pyrite-type NiSe2
functional: r2SCANh
conventional cell volume: 224.0 Å³
number of formula units Z: 4
volume per atom: 18.67 Å³